Simulation summary

CrW2Te2Se4 [Pc, #7], for T = 600 K
functional: r2SCAN+rVV10
median speed (heat carriers along the best direction): 2.1 km/s
median lifetime (heat carriers along the best direction): 19 ps

RhPd2Pt2 [R-3m]
functional: r2SCAN
mean field temperature: 710 K
Curie Weiss temperature: 641 K
magnon bandwidth: 849 meV

Sc2PtCu2AuAl2 [P-4m2, #115]
functional: r2SCAN
quadrupole coupling size (Al): 1.16 MHz
highest NQR line (Al): 0.325 MHz

LiNiAsO4 [Pnma, #62], for T = 300 K
functional: r2SCAN+U
lattice thermal conductivity within one 100 nm grain (a): 2.8 W/(m K)
lattice thermal conductivity within one 100 nm grain (b): 4.0 W/(m K)
lattice thermal conductivity within one 100 nm grain (c): 3.5 W/(m K)

RbMgScCl6 [P-31c]
functional: r2SCAN+rVV10
hole mass (in the ab plane): 3.6 m_e
hole mass (along c): 41 m_e

Au-In-Al compound Au8InAl2 [C2/m, #12]
functional: r2SCAN
mean Bader charge (Au): -0.60 e
mean Bader charge (In): 0.86 e
mean Bader charge (Al): 1.98 e

dicesium sulfide [Pnma, #62], for T = 300 K
functional: r2SCAN+rVV10
median free path (heat carriers): 6.0 nm
median speed (heat carriers): 1.2 km/s
median lifetime (heat carriers): 5.0 ps

Mg-Ni-Ir compound Mg2NiIr [Fm-3m, #225]
functional: r2SCAN
states at Fermi level with spin-orbit coupling: 0.41 per eV per atom
cohesive energy with spin-orbit coupling: 3.83 eV/atom